Simulation summary

| Crystal | Space group | System | Method | Remark | Result |
|---|---|---|---|---|---|
| Pr2Rh3Ge | R-3m, no. 166 | - | r2SCAN meta-GGA | - | reflectance (450 nm) 54 %; reflectance (550 nm) 56 %; reflectance (633 nm) 59 %; reflectance (650 nm) 59 % |
| Sc2RhPtIn4 | Amm2, no. 38 | - | r2SCAN meta-GGA | - | unscreened plasma energy of free electrons 4.00 eV; least unscreened plasma energy over polarisations 3.81 eV; lowest plasmon 12.52 eV; plasmonic quality −ε1/ε2 at 633 nm 0.02; sunlight absorbed by an opaque piece 43 %; daylight through a 10 nm film 24 % |
| EuIn2P2 | P6_3/mmc, no. 194 | - | r²SCAN+rVV10 | - | log moment slope with log volume 0.01; hydrostatic bulk modulus 60.6 GPa |
| SrCu2Te2 | P-3m1 | - | GGA-PBEsol | - | lowest optical phonon at the zone centre (negative if imaginary) 27.17 cm⁻¹ |
| γ-tantalum oxynitride | - | - | r2SCAN meta-GGA | - | cohesive energy with spin-orbit coupling 7.18 eV/atom |
| HfGa | Cmcm | (001) surface | r2SCAN meta-GGA | - | surface energy 2.1 J/m2 |
| film of orthorhombic BaCu2S2 (001) on trigonal CaMg2Sb2 (0001) | - | - | r²SCAN+rVV10 | - | work of separation 1.32 J/m²; shortest distance across 2.47 Å |
| zirconium dialuminide (ZrAl2) | P6/mmm, no. 191 | - | r2SCAN meta-GGA | - | lowest optical phonon at the zone centre (negative if imaginary) 152.9 cm⁻¹ |
| HfTaAs2 | P-6m2, no. 187 | - | r²SCAN, with independent particles | - | film's extinction coefficient k at 193 nm 2.56; film's refractive index n at 193 nm 2.26; thickness for an optical density of 3 at 193 nm 40 nm |
| Ba2HfTiO6 | P4mm | F on O's site, site 1b at 0.5 0.5 0.96, in the growth that favours it most | r²SCAN with HSE06 band edges | further charges may be stable | formation energy with Fermi level in mid gap -1.43 eV |
| LaCoRhGe2 | I-4m2, no. 119 | - | r2SCAN meta-GGA | - | nearest neighbours (Co–Ge) 2.42 Å; nearest neighbours (Rh–Ge) 2.42 Å; nearest neighbours (La–Ge) 3.28 Å |
| YMn3Al3GaO12 | R-3, no. 148 | - | r2SCAN meta-GGA | not the ground state | longitudinal speed of sound in a polycrystal 8.837 km/s; transverse speed of sound in a polycrystal 5.093 km/s; elastic Debye temperature 798.1 K |
| cubic yttria(110) surface | - | top layer YO3, then 2 Y, 3 O, Y, YO2, O, 2 Y, O, YO2, Y, 3 O, 2 Y, YO3 and YO2, from the bulk band edges | HSE06 hybrid DFT | - | surface ionization energy 5.8 eV |
| Rb2Rh3S4 | Fmmm, no. 69 | - | r2SCAN meta-GGA | - | electron density of states mass 9.5 m_e; effective density of conduction states at 300 K 7.4e+20 per cm³; distance to the next conduction band of its spin 0.14 eV; hole mass 2.2 m_e; hole density of states mass 3.0 m_e; effective density of valence states at 300 K 1.3e+20 per cm³ |
| Co3Pt | Pmmm | - | r2SCAN meta-GGA | - | unscreened plasma energy of free electrons 6.36 eV; least unscreened plasma energy over polarisations 5.84 eV; plasmonic quality −ε1/ε2 at 633 nm 0.43; sunlight absorbed by an opaque piece 29 %; daylight through a 10 nm film 18 %; width of hyperbolic range 0.00 eV |
| RbAsSeO6 | P312, no. 149 | - | HSE06 hybrid DFT | - | calculated least direct gap 5.01 eV; calculated band gap with spin-orbit coupling 4.80 eV |
| ordered In0.4Al0.6N | P6_3mc, no. 186 | - | r2SCAN meta-GGA | - | density 5.10 g/cm³; cohesive energy 4.84 eV/atom |
| Sn5SiO12 | Cm | - | HSE06 hybrid DFT | - | hole mass (harmonic mean over directions) 4.587 m_e |
| CNAS (Ca3Al3NbSi2O14) | - | fluorine substituting for oxygen, 2d position, fractional coordinates 1/3, 2/3, 0.78 | r²SCAN with HSE06 band edges | further charges may be stable | emission width at 300 K (hole capture at charge 0) 0.76 eV |
| Cu5O2(AsO4)2 | P-1, no. 2 | - | HSE06 hybrid DFT | - | calculated least direct gap 3.29 eV |
| manganese selenide (MnSe) | P6_3mc, no. 186 | - | r2SCAN meta-GGA | - | field gradient Vzz (Mn) 0.183 ×10²¹ V/m²; field gradient's asymmetry (Mn) 0.22; quadrupole coupling size (Mn) 1.46 MHz; highest NQR line (Mn) 0.435 MHz; field gradient Vzz (Se) 0.187 ×10²¹ V/m²; field gradient's asymmetry (Se) 0.60 |
| KNaGeO3(110) surface | Pna2_1, no. 33 | top layer Na, then KO, from the bulk band edges | r2SCAN meta-GGA | - | surface ionization energy 4.8 eV |
| CrSbTe | P2_13, no. 198 | at a temperature of 600 K | r2SCAN meta-GGA | - | lattice thermal conductivity 6.7 W/(m K); isotopically pure lattice thermal conductivity 6.9 W/(m K); lattice thermal conductivity in 100 nm grains 4.1 W/(m K); lattice thermal diffusivity 4.1 mm²/s; isochoric heat capacity 1.65 MJ/(m³ K); heat capacity weighted anharmonic linewidth percent of frequency 1.4 |
| chalcopyrite BeSnAs2 | - | at a temperature of 600 K | r2SCAN meta-GGA | - | lattice thermal conductivity within one 100 nm grain (a) 5.6 W/(m K); lattice thermal conductivity within one 100 nm grain (b) 5.6 W/(m K); lattice thermal conductivity within one 100 nm grain (c) 4.7 W/(m K) |